First-principles data

compound & symmetry & theory & result \\
\hline
orthorhombic PtBa$_{2}$Si$_{3}$ & Fmmm & DFT-r2SCAN & Ba 5d partial density of states at the Fermi level per eV per Ba atom 0.53; Pt 5d partial density of states at the Fermi level per eV per Pt atom 0.36; Si 3p partial density of states at the Fermi level per eV per Si atom 0.52 \\
hexagonal PtMg$_{3}$Sc$_{3}$Si$_{2}$ & P-62m & DFT-r2SCAN & Sc 3d partial density of states at the Fermi level per eV per Sc atom 0.46; Pt 5d partial density of states at the Fermi level per eV per Pt atom 0.058; Si 3p partial density of states at the Fermi level per eV per Si atom 0.14 \\
rhombohedral Cu$_{6}$Pd$_{12}$Zr & R-3 & DFT-r2SCAN & Zr 4d partial density of states at the Fermi level per eV per Zr atom 0.30; Pd 4d partial density of states at the Fermi level per eV per Pd atom 0.41; Cu 3d partial density of states at the Fermi level per eV per Cu atom 0.13 \\
tetragonal Rh$_{3}$NiCa$_{2}$Sb$_{4}$ & P-4m2 & DFT-r2SCAN & Ca 3d partial density of states at the Fermi level per eV per Ca atom 0.33; Ni 3d partial density of states at the Fermi level per eV per Ni atom 0.77; Rh 4d partial density of states at the Fermi level per eV per Rh atom 0.61; Sb 5s partial density of states at the Fermi level per eV per Sb atom 0.056; Sb 5p partial density of states at the Fermi level per eV per Sb atom 0.40 \\
rhombohedral ErAl$_{3}$ (erbium trialuminide) & R-3m & DFT-r2SCAN & Er 5d partial density of states at the Fermi level per eV per Er atom 0.40; Al 3p partial density of states at the Fermi level per eV per Al atom 0.18 \\
orthorhombic Pt$_{5}$Pd$_{2}$Si$_{3}$ & Cmc2$_{1}$ & DFT-r2SCAN & Pd 4d partial density of states at the Fermi level per eV per Pd atom 0.29; Pt 5d partial density of states at the Fermi level per eV per Pt atom 0.30; Si 3p partial density of states at the Fermi level per eV per Si atom 0.32 \\
orthorhombic NiTaP$_{2}$ & Pnma & DFT-r2SCAN & Ta 5d partial density of states at the Fermi level per eV per Ta atom 0.30; Ni 3d partial density of states at the Fermi level per eV per Ni atom 0.34; P 3p partial density of states at the Fermi level per eV per P atom 0.15 \\
rhombohedral AlPd$_{2}$Ca & R-3m & DFT-r2SCAN & Ca 3d partial density of states at the Fermi level per eV per Ca atom 0.31; Pd 4d partial density of states at the Fermi level per eV per Pd atom 0.17; Al 3p partial density of states at the Fermi level per eV per Al atom 0.55 \\
monoclinic Mg$_{7}$La$_{4}$Ge$_{6}$ & C2/m & DFT-r2SCAN & La 5d partial density of states at the Fermi level per eV per La atom 0.75; La 4f partial density of states at the Fermi level per eV per La atom 0.063; Ge 4s partial density of states at the Fermi level per eV per Ge atom 0.010; Ge 4p partial density of states at the Fermi level per eV per Ge atom 0.15 \\
orthorhombic Ga$_{8}$Pd$_{3}$Mg$_{3}$ & Immm & DFT-r2SCAN & Pd 4d partial density of states at the Fermi level per eV per Pd atom 0.16; Ga 4s partial density of states at the Fermi level per eV per Ga atom 0.052; Ga 4p partial density of states at the Fermi level per eV per Ga atom 0.33 \\
rhombohedral V$_{2}$CS & R-3m & DFT-r2SCAN & V 3d partial density of states at the Fermi level per eV per V atom 0.74; C 2p partial density of states at the Fermi level per eV per C atom 0.064; S 3p partial density of states at the Fermi level per eV per S atom 0.097 \\
hexagonal Pb$_{4}$Pu$_{5}$ & P6$_{3}$/mcm & DFT-r2SCAN & Pu 6d partial density of states at the Fermi level per eV per Pu atom 0.23; Pu 5f partial density of states at the Fermi level per eV per Pu atom 1.79; Pb 6s partial density of states at the Fermi level per eV per Pb atom 0.010; Pb 6p partial density of states at the Fermi level per eV per Pb atom 0.26 \\
tetragonal CuLaAsP & I4/mmm & DFT-r2SCAN & La 5d partial density of states at the Fermi level per eV per La atom 0.12; La 4f partial density of states at the Fermi level per eV per La atom 0.052; Cu 3d partial density of states at the Fermi level per eV per Cu atom 0.093; As 4s partial density of states at the Fermi level per eV per As atom 0.031; As 4p partial density of states at the Fermi level per eV per As atom 0.27; P 3p partial density of states at the Fermi level per eV per P atom 0.19 \\
Ce2Ac3UN6 & C2/m & DFT-r2SCAN & Ce 5d partial density of states at the Fermi level per eV per Ce atom 0.19; Ce 4f partial density of states at the Fermi level per eV per Ce atom 0.75; Ac 6d partial density of states at the Fermi level per eV per Ac atom 0.30; Ac 5f partial density of states at the Fermi level per eV per Ac atom 0.040; U 6d partial density of states at the Fermi level per eV per U atom 0.047; U 5f partial density of states at the Fermi level per eV per U atom 0.47 \\
Ca8RhAg2 & C2/m & DFT-r2SCAN & Ca 3d partial density of states at the Fermi level per eV per Ca atom 0.71; Rh 4d partial density of states at the Fermi level per eV per Rh atom 0.22; Ag 4d partial density of states at the Fermi level per eV per Ag atom 0.037 \\
trigonal Ir$_{12}$Y$_{2}$P$_{7}$ & P-3 & DFT-r2SCAN & Y 4d partial density of states at the Fermi level per eV per Y atom 0.32; Ir 5d partial density of states at the Fermi level per eV per Ir atom 0.57; P 3p partial density of states at the Fermi level per eV per P atom 0.16 \\